Formula & Space group & System & Theory & Remark & ΔH$_{f}$ [eV per atom] \\
\hline
C$_{10}$H$_{8}$O$_{8}$Zn & C2/c & - & r²SCAN+rVV10 & - & -0.7 \\
CrSAt & Pmmn & - & r²SCAN+rVV10 & - & -0.7 \\
Ir2Ni2GeSi & P4mm & - & MACE-MPA-0 (machine-learned potential) & - & -0.3 \\
CaCo$_{2}$SiB & I4mm & - & r²SCAN & - & -0.4 \\
ordered KTa$_{0.5}$Nb$_{0.5}$O$_{3}$ & Imm2 & - & PBEsol & - & -2.7 \\
K$_{2}$SrZn$_{2}$Se$_{3}$S & P1 & ordered, space group P1, 44% unlike pairs & PBEsol & doubtful: it relaxed to a cell whose proportions differ from the given one's by over 8% & -1.2 \\
Y3GaS2 & Immm & - & r²SCAN & - & -1.8 \\
LuNpO$_{4}$ & R$\bar{3}$m & - & r²SCAN & - & -3.6 \\
BeZnCd$_{4}$S$_{6}$ & Cm & - & PET-OMAD-S (machine-learned potential) & - & -0.7 \\
CsLi$_{2}$TeCl & I4mm & - & PET-OMAD-S (machine-learned potential) & - & -1.4 \\
Ag2HgGeTe4 & P-42c & - & r²SCAN+rVV10 & - & -0.1 \\
Pd$_{2}$AuAgSn & P3m1 & - & SCAN & doubtful: it includes the strain energy of another functional's geometry & -0.2 \\
CaMgAu$_{4}$ & C2/m & - & r²SCAN & - & -0.6 \\
Au$_{2}$CmBr$_{5}$ & Pmmn & - & r²SCAN+rVV10 & - & -1.0 \\
BiSbTe2S & R3m & - & r²SCAN+rVV10 & - & -0.3 \\
KGaO$_{2}$ & Pbca & - & r²SCAN & - & -2.0 \\